r²SCAN+rVV10 run on Cl5CuLi4 in C2/c finished: density = 2.70 g/cm³, energy above competing phases = 38 meV/atom, cohesive energy = 3.51 eV/atom
PBE run on lithium tetrahydridoborate in F-43m finished: density = 0.76 g/cm³, energy above competing phases = 68 meV/atom, cohesive energy = 3.09 eV/atom [expt.: LiBH4 (phase not stated): density 0.66 g/cm³ (298 K, orthorhombic)]
r²SCAN+rVV10 run on KInBr2 in R-3m finished: calculated band gap = 2.97 eV
PET-OMAD-S (machine-learned potential) run on AlAuGa in F-43m, (1+1) SL finished: volume = 18.3 Å³ per atom
PBEsol+D3(BJ) run on CdI2-type stannic selenide, 2D slab, 2L finished: cleavage energy = 0.67 J/m²
r²SCAN+rVV10 run on ordered Cs1.5Na1.5As in R-3m finished: net magnetic moment = 0.00 μB per atom
r2SCAN run on Ge3Ni2Y3 in Cmcm finished: formation energy = -0.88 eV per atom
PBE run on Cu2ScTi in P4/mmm finished: density = 5.73 g/cm³, cohesive energy = 4.27 eV/atom, states at Fermi level = 0.82 per eV per atom
PBEsol run on C2VW in P-4m2 finished: lowest optical phonon at the zone centre (negative if imaginary) = 127.6 cm⁻¹
PBE run on gallium monophosphide, -1.5% (001) biaxial strain finished: hole mass (harmonic mean over directions) = 0.196 m_e, energy relative to the unstrained cell = 4.041 meV/atom, mean in-plane stress, positive in tension = -2.100 GPa [expt.: unstrained GaP (F-43m): hole mass 0.6 m_e (weighted average)]
r2SCAN run on C2NbV in P3m1, same cell size and shape as NbSiC2 finished: resistivity times mean free path, ρλ (in the basal plane) = 11.93 10⁻¹⁶ Ω m², resistivity times mean free path, ρλ (along c) = 5.064 10⁻¹⁶ Ω m²
r2SCAN run on Be3C3MgSi in R3m finished: calculated least direct gap = 2.18 eV
PET-OMAD-S (machine-learned potential) run on CaSn in Cmcm finished: volume = 29.3 Å³ per atom
r2SCAN run on B10C4Ce3 in Amm2 finished: density = 5.21 g/cm³, energy above competing phases = 57 meV/atom, cohesive energy = 6.62 eV/atom, states at Fermi level = 0.41 per eV per atom
r2SCAN run on Na4O5S in C2/c finished: volume = 12.4 Å³ per atom
PBEsol run on Al4SbP3 in P-43m finished: shear modulus (Hill average) = 40.51 GPa, Young's modulus (Hill average) = 103.2 GPa, highest zone-centre vibration of the computed cell = 404.9 cm⁻¹, energy of mixing from AlSb and AlP in the F-43m structure = 57.70 meV/atom, Poisson's ratio (Hill average) = 0.274, Vickers hardness (empirical estimate) = 6.116 GPa